DFT results

Zr4RhCu [I422] was studied in DFT-r2SCAN, where its field gradient Vzz (Cu) equals -0.89 ×10²¹ V/m², its field gradient's asymmetry (Cu) equals 0.00, its quadrupole coupling size (Cu) equals 4.74 MHz and its highest NQR line (Cu) equals 2.37 MHz.
Ba3Cu2Al9 [Immm] was studied in DFT-r2SCAN, where its field gradient Vzz (Cu) equals 0.32 ×10²¹ V/m², its field gradient's asymmetry (Cu) equals 0.71, its quadrupole coupling size (Cu) equals 1.73 MHz and its highest NQR line (Cu) equals 0.932 MHz.
Within DFT-r2SCAN, Sc4Ag2ZnGa [R-3m] is found to have a field gradient Vzz (Ag) of 0.40 ×10²¹ V/m², a field gradient's asymmetry (Ag) of 0.00, a field gradient Vzz (Zn) of -0.21 ×10²¹ V/m², a field gradient's asymmetry (Zn) of 0.00, a quadrupole coupling size (Zn) of 0.627 MHz and a highest NQR line (Zn) of 0.188 MHz.
RbK2AsO4 [I-42m] was studied in DFT-r2SCAN, where its field gradient Vzz (Rb) equals -6.55 ×10²¹ V/m², its field gradient's asymmetry (Rb) equals 0.00, its quadrupole coupling size (Rb) equals 21.1 MHz, its highest NQR line (Rb) equals 10.6 MHz, its field gradient Vzz (K) equals 4.89 ×10²¹ V/m² and its field gradient's asymmetry (K) equals 0.00.